ordered Sc0.75In0.25N (Pmmn) | PET-OMat-S (machine-learned potential) | unit cell volume: 190.5 Å³ | number of atoms in the cell: 16
V3Mo2Ru (P4/mmm) | PET-OMat-S (machine-learned potential) | unit cell volume: 85.09 Å³ | number of formula units Z: 1
SrCaHf2O6 (P4/mmm) | MACE-MPA-0 (machine-learned potential) | unit cell volume: 140.0 Å³ | number of formula units Z: 1
Al2SnS4 (Pccn) | r2SCAN+rVV10 | unit cell volume (28 atoms): 648.2 Å³
USi2 (I41/amd) | MS2 | unit cell volume: 205.8 Å³ | number of atoms in the cell: 12
Li4MgCdSn2 (P-4m2) | r2SCAN | unit cell volume: 155.2 Å³ | number of formula units Z: 1 | volume per atom: 19.40 Å³
Al3Ga2Sb3As2 (R3m) | PET-OMat-S (machine-learned potential) | unit cell volume (hexagonal axes, 30 atoms): 825.9 Å³ | volume per atom: 27.53 Å³
Hf2RuPdAs2 (I-42d) | r2SCAN | unit cell volume: 448.8 Å³ | number of atoms in the cell: 24
KNbO3 (Pm-3m) | MACE-MPA-0 (machine-learned potential) | unit cell volume (Z = 1): 66.77 Å³
Pb3Y8Bi5Te24 (Cm) | r2SCAN+rVV10 | unit cell volume (Z = 2): 2771 Å³
Ga4P3As (P-4m2) | PET-MAD-S 1.6 (machine-learned potential) | unit cell volume: 166.7 Å³ | number of formula units Z: 1
ZrAgIn (P63/mmc) | PBEsol | unit cell volume (Z = 2): 118.7 Å³
LaFePtB2 (F222) | PBEsol (remark: doubtful: it relaxed to a cell whose proportions differ from the given one's by over 8%) | unit cell volume: 285.0 Å³ | number of atoms in the cell: 20
CaMgSe2 (P4/mmm) | AM05 | unit cell volume: 93.45 Å³ | number of atoms in the cell: 4 | volume per atom: 23.36 Å³
K2AgRhCl6 (Fm-3m) | PBEsol | unit cell volume (40 atoms): 958.0 Å³ | volume per atom: 23.95 Å³
TaNbGa (Fmm2) | PET-OMAD-S (machine-learned potential) | unit cell volume (Z = 4): 202.1 Å³
FeZrS (F-43m) | r2SCAN | unit cell volume (12 atoms): 179.3 Å³
In5GeSeS3 (Cm) | PET-OMat-S (machine-learned potential) | unit cell volume: 476.0 Å³ | number of formula units Z: 2 | volume per atom: 23.80 Å³
MoRu11 (R32) | PET-OMAD-S (machine-learned potential) | unit cell volume (hexagonal axes, 36 atoms): 484.7 Å³
lanthanum oxytelluride (I4/mmm) | r2SCAN | unit cell volume: 224.6 Å³ | number of atoms in the cell: 10
Ni3Ag (Pmm2) | r2SCAN | unit cell volume: 49.29 Å³ | number of formula units Z: 1 | volume per atom: 12.32 Å³
bis-boronic acid (P21/c) | rev-vdW-DF2 | unit cell volume: 352.4 Å³ | number of formula units Z: 4
Cs3NaSn4 (Cmcm) | PBE | unit cell volume: 1535 Å³ | number of formula units Z: 4
MgBe2N2 (P-3m1) | PBEsol | unit cell volume: 37.91 Å³ | number of formula units Z: 1 | volume per atom: 7.582 Å³